Simulation summary

Al4CO4 (space group Cmc21), +2.25% uniaxial strain along [001], other dimensions held / HSE / calculated E_g^dir 5.125 eV / E_strained − E_unstrained 4.292 meV/atom / uniaxial normal stress (compression negative) 4.926 GPa
C₂₄H₂₀Si (space group P4̄2₁c, tetragonal), (110) plane strained biaxially by +1% / rVV10 (remark: doubtful: the cell isn't fully relaxed) / calculated band gap E_g 3.84 eV
C₆H₃F₅O₃Se (space group P1̄, triclinic), 1 GPa / DD-r2SCANH / calculated E_g^dir 6.509 eV
Rb₂NaBi (space group P6₃/mmc, hexagonal) / r2SCAN + spin-orbit coupling / electronic band gap at the r2SCAN+SOC level 0.00 eV
Zr₃Ni₂RhZn₃ (space group P6̄2m, hexagonal) / r²SCAN / single-crystal elastic constant C11 214 GPa / single-crystal elastic constant C12 127 GPa / single-crystal elastic constant C13 124 GPa / single-crystal elastic constant C33 157 GPa / single-crystal elastic constant C44 66.3 GPa
RbLuO₂ (space group R3̄m, rhombohedral), Lu_Rb center, at the defect's most favorable μ limit / r2SCAN with HSE06 band edges / formation energy in the +2 charge state with the Fermi level at the valence band maximum -3.36 eV / formation energy in the 0 charge state with the Fermi level at the valence band maximum 5.59 eV
Tb₃HfS₆ (space group P2₁/m, monoclinic) / r2SCAN+rVV10, from the Fermi surface / average unscreened plasma frequency 1.34 eV
CsHBrCl (space group Ima2) / r2SCAN+rVV10 / nearest-neighbour H–Cl distance 1.44 angstrom / nearest-neighbour H–Br distance 1.85 angstrom / nearest-neighbour Cs–Cl distance 3.58 angstrom
spinel Y₂ZnSe₄ / HSE / calculated band gap E_g 1.08 eV
non-crystalline Al₀.₄₉Y₀.₂₉Hf₀.₂₂O₁.₆₁ / r2SCAN+rVV10 (remark: a learned potential made the glass) / constant-volume specific heat (harmonic approximation, 500 K) 0.544 J/g·K / constant-volume specific heat (harmonic approximation, 600 K) 0.566 J/g·K
KBeSbSe₃ (space group P2₁/m, monoclinic) / r2SCAN+rVV10 shifted to the HSE06 gap / RI (long-wavelength limit) 2.68 / clamped-ion dielectric permittivity ε(∞) 7.17 / refractive index at a wavelength of 589 nm 3.11 / birefringence Δn at long wavelengths 0.459 / birefringence Δn at 589 nm 0.825 / lowest photon energy with direct absorption coefficient α_dir ≥ 1 μm⁻¹ 2.27 eV
TaPd (space group P4/nmm, tetragonal), (001) plane strained biaxially by +3% / HSE / mean atomic volume 16.8 Å3/atom
α-quartz silicon dioxide (space group P3₂21, trigonal), Mg_Si-Cuᵢ associate / HSE (remark: Mg_Si–Cu_i can rearrange into a lower defect) / total spin moment for q = -1 0 μB
Rb₂Pt₃S₄ (space group Fmmm, orthorhombic), electrons in the conduction band / r2SCAN + spin-orbit coupling / thermopower at 900 K for a doping level of 1e+18 cm⁻³ -745 μV K⁻¹ / thermopower at 900 K for a doping level of 1e+19 cm⁻³ -548 μV K⁻¹ / thermopower at 900 K for a doping level of 1e+20 cm⁻³ -350 μV K⁻¹ / thermopower at 900 K for a doping level of 1e+21 cm⁻³ -156 μV K⁻¹
BiInS2 (space group C2/m) / r2SCAN+rVV10 / N(E_F) including spin-orbit coupling 0.06 per eV per atom
MnP2O6 (space group C2/c) / r2SCAN+U / mean Bader atomic volume of manganese 10.2 Å³ / mean Bader atomic volume of phosphorus 2.8 Å³ / mean Bader atomic volume of oxygen 15.3 Å³
Ba₄Ga₄SnSe₁₂ (space group P4̄2₁c, tetragonal) / r2SCAN+rVV10 / E_hull 0.0 meV/atom / cohesive energy E_c 4.11 eV atom⁻¹ / crystal density 5.20 g cm⁻³ / energy of formation including the spin-orbit interaction -1.393 eV atom⁻¹; vs lab value: density = 5.221 g/cm³ (tetragonal, X-ray density)
MgAl₂Si₂As₂ (space group R3̄m, rhombohedral) / HSE06+D3 / calculated band gap E_g 0.44 eV
LiMg₄Os₂H₁₃ (space group P6₃/mmc, hexagonal), V_H center, Wyckoff position 2b at (0, 0, 0.25) / HSE (remark: further charges may be stable) / (0/+) defect level above the top of the valence band 3.15 eV / donor ionization energy (0/+) 1.44 eV / acceptor ionization energy (−/0) 3.35 eV / (−/0) defect level below the bottom of the conduction band 1.24 eV
TiS3 (space group P21/m), holes / HSE06 + spin-orbit coupling / maximum S²σ/τ at 300 K 7.7 ×10¹⁰ W/(m K² s) / maximum S²σ/τ at 600 K 22 ×10¹⁰ W/(m K² s) / maximum S²σ/τ at 900 K 39 ×10¹⁰ W/(m K² s)
YLu2F3Br6 (space group C2/m) / PET-OMAD-S+D3(BJ) (machine-learned potential) / mean atomic volume 26.0 Å3/atom
η-uranium(VI) oxide, (100) face, t_film = 7.8 Å / HISS / surface IP 8.73 eV
NiRhPd (space group Pmm2) / r2SCAN + spin-orbit coupling / dimensionless magnetic hardness (κ) 1.37 / BH_max limit 61 kJ/m³ / magnetic polarization J (spin only) 0.55 T
RhSi₄ (space group P3₁21, trigonal) / r²SCAN / color coordinate L* 78 / CIELAB a* 0.00 / CIELAB b* -1 / colour coordinate C* (CIELAB) 1